At the r2SCAN level, TlV5S10 (Cm) shows a unit cell volume (Z = 2) of 735.0 Å³ and a volume per atom of 22.97 Å³. At the r2SCAN+rVV10 level, FeScSe3 (C2/m) shows a unit cell volume (20 atoms) of 480.6 Å³. According to r2SCAN, Ti5TaC6 (C2/m) has a unit cell volume of 247.4 Å³, a number of formula units Z of 2 and a volume per atom of 10.31 Å³. According to PBEsol, Nb4ZnC2P (Amm2) has a unit cell volume (Z = 2) of 220.6 Å³ and a volume per atom of 13.78 Å³.